Calculated properties

With r2SCAN with HSE06 band edges, we obtain for a missing Ag atom in Ag<sub>2</sub>O<sub>3</sub> [#43] an unpaired-spin count for q = +2 of 1, an unpaired-spin count for q = +1 of 0.00 and an unpaired-spin count for q = -1 of 0.00.
Calculations on Hg<sub>6</sub>MgTe<sub>7</sub> [#160] (under uniaxial strain of +1.6% in the [0001] direction) with r²SCAN (remark: without LO-TO splitting) yield an ω<sub>max</sub>(Γ) of 251 cm^-1.
With r2SCAN with HSE06 band edges, we obtain for a Zr-on-Sc substitution in ScLiO<sub>2</sub> [#141] (remark: further charges may be stable) an unpaired-spin count for q = +1 of 0.00, an unpaired-spin count for q = 0 of 1, an unpaired-spin count for q = -1 of 0.00 and an unpaired-spin count for q = -2 of 1.
Calculations on an In-on-Cu antisite in chalcopyrite InCuS<sub>2</sub> [#122] with DD-RSH-CAM (remark: further charges may be stable) yield a (2+/+) level relative to the valence band maximum of 1.58 eV, a (2+/+) level's depth below the conduction band minimum of 0.05 eV, a (+/0) level relative to the valence band maximum of 1.62 eV and a (+/0) level's depth below the conduction band minimum of 0.01 eV.
With r2SCAN+rVV10, we obtain for Pt(001) on CaTiO3(100) (orthorhombic perovskite structure) (remark: this method failed a lab check: a work of adhesion's change between two substrates) an ideal work of separation (W<sub>sep</sub>) of 1.21 J m-2, a min(W<sub>sep</sub>, 2γ_metal) of 1.21 J m-2 and a θ<sub>c</sub> of 121 °.
Calculations on AlFeMnMo [#216] with HSE12 yield an average volume per atom of 12.0 A^3/atom.
With r²SCAN, we obtain for SrLa4Al4TiO15 [Cmmm] an elastic modulus c<sub>11</sub> of 397 GPa, an elastic modulus c<sub>12</sub> of 83.7 GPa, an elastic modulus c<sub>13</sub> of 131 GPa, an elastic modulus c<sub>22</sub> of 403 GPa, an elastic modulus c<sub>23</sub> of 133 GPa and an elastic modulus c<sub>33</sub> of 357 GPa.
Calculations on KPH<sub>2</sub>S<sub>2</sub> [#15] with r²SCAN yield a calculated smallest valence-to-conduction band separation at the same k-point of 3.97 eV.